RuIr2 (#139) by r²SCAN => density of states at the Fermi level 0.81 per eV per atom
MgSiAsP (I212121), Tm on Mg's site by r2SCAN with HSE06 band edges (remark: 4f levels left out) => transition level ε(+/0) measured from the VBM 1.85 eV, transition level ε(+/0) measured down from the CBM 0.04 eV
NdAuSb (#194) by r²SCAN => elastic modulus c11 138 GPa, elastic modulus c12 75.4 GPa, elastic modulus c13 45.7 GPa, elastic modulus c33 94.7 GPa, elastic modulus c44 48.4 GPa
RbZn2AlS4 (#121) by r²SCAN (remark: doubtful) => harmonic mean of the directional hole effective masses 1.871 m0
ZrV2Ru3 (#123) by r²SCAN => unscreened Drude plasma energy 3.96 eV, smallest principal Drude plasma energy ħω_p 3.14 eV, energy of the lowest-lying plasmon 11.28 eV, fraction of incident sunlight absorbed by an opaque specimen 37 %, daylight transmission at 10 nm thickness 8 %, bandwidth of hyperbolic dispersion 0.00 eV
Y6Si2SeS3 (C2/m) by r²SCAN => (ρλ)_max (worst transport axis) 27.7 ×10⁻¹⁶ Ω m²
Ba2SnS5 (#14) by r2SCAN+rVV10 shifted to the HSE06 gap => lowest photon energy with direct absorption coefficient α_dir ≥ 1 μm⁻¹ 3.12 eV, calculated absorption onset relative to the band gap 0.12 eV, lowest photon energy with direct absorption coefficient α_dir ≥ 10 μm⁻¹ 3.61 eV, coefficient of direct absorption for 589 nm light 0.00 per μm, ideal solar cell efficiency for a 0.5 μm thick absorber with direct absorption only 3.3 %
KCrO3(IO3) (#14) by r2SCAN+rVV10 => convex hull distance ΔE_hull 4 meV/atom, cohesive energy of the solid 3.95 eV per atom, ρ 3.79 g/cc, ΔE_f with SOC -1.366 eV per atom